Calculated properties

Crystal & Symmetry & Method & Remark & E$_{f}$ [eV atom⁻¹] & lab value \\
\hline
Ag2InAlSe4 & I-4 & HSE06+D3 & - & -0.59 & - \\
CdBeSeTe & #9 & SevenNet-0 (machine-learned potential) & - & -0.54 & - \\
SiO$_{2}$ & #122 & r²SCAN & - & -3.02 & SiO2 (phase not stated): formation enthalpy -910.7 kJ/mol (298 K) \\
Sn$_{3}$Cu$_{8}$Mg & #156 & r²SCAN & - & 0.02 & - \\
Pd5Cu6Au & Cmmm & r²SCAN & - & -0.14 & - \\
AlLu$_{4}$SiNO$_{8}$ & #14 & HSE06 & - & -3.27 & - \\
K3MoO5 & I4/mcm & r²SCAN+U & - & -1.90 & - \\
SnPb$_{2}$GeAs$_{4}$ & #82 & PBEsol & doubtful: it relaxed to a cell whose proportions differ from the given one's by over 8% & 0.12 & - \\
tetragonal Fe2TbSi2 & I4/mmm, No. 139 & r²SCAN & - & -0.58 & - \\
InNbO4 & Cc & r²SCAN+rVV10 & - & -2.50 & - \\
cubic TaC & - & r²SCAN+D4 & - & -0.70 & formation enthalpy -143.6 kJ/mol (298 K) \\
Tb$_{3}$ONSe$_{2}$ & #12 & r²SCAN & - & -2.59 & - \\